{"formula": "orthorhombic Sn3InCa3", "sg": "Imm2, orthorhombic", "xc": "r²SCAN+rVV10", "unit cell volume (Z = 2) [Å³]": 419.3}
{"formula": "orthorhombic Cd2SiO4", "sg": "Fddd, orthorhombic", "xc": "r²SCAN", "unit-cell volume [Å³]": 700.6, "number of formula units Z": 8}
{"formula": "Au2SnGeAs2", "sg": "P1", "xc": "GGA-PBEsol", "cell volume V [Å³]": 137.3, "number of formula units Z": 1}
{"formula": "orthorhombic WTa5N6", "sg": "Pmm2, orthorhombic", "xc": "rev-vdW-DF2", "volume of the conventional unit cell [Å³]": 127.6, "number of atoms in the cell": 12}
{"formula": "orthorhombic BiPdK", "sg": "Cmcm, orthorhombic", "xc": "r²SCAN+rVV10", "unit-cell volume (Z = 4) [Å³]": 328.7}
{"formula": "hexagonal CaLaSi4", "sg": "P6/mmm, hexagonal", "xc": "r²SCAN-L", "unit cell volume (6 atoms) [Å³]": 124.6}
{"formula": "tetragonal TiSiC2", "sg": "P-4m2, tetragonal", "xc": "GGA-PBE", "volume of the unit cell [Å³]": 94.38, "number of atoms in the cell": 8}
{"formula": "cubic SnBa2SbO6", "sg": "Fm-3m, cubic", "xc": "r²SCAN+rVV10", "cell volume [Å³]": 582.4, "number of formula units Z": 4}
{"formula": "tetragonal SnCdNaTlS4", "sg": "I-4, tetragonal", "xc": "SCAN", "unit cell volume [Å³]": 423.5, "number of formula units Z": 2}
{"formula": "tetragonal Mg9Sr10Si10", "sg": "P-4, tetragonal", "xc": "r²SCAN", "unit cell volume (29 atoms) [Å³]": 770.8}
{"formula": "cubic MnFe4AgSe8", "sg": "F-43m, cubic", "xc": "PET-OMat-S (machine-learned potential)", "remark": "not the ground state", "unit cell volume [Å³]": 1101, "number of atoms in the cell": 56, "volume per atom [Å³]": 19.67}
{"formula": "tetragonal NiAgP", "sg": "I4/mmm, tetragonal", "xc": "r²SCAN", "cell volume [Å³]": 171.0, "number of formula units Z": 4}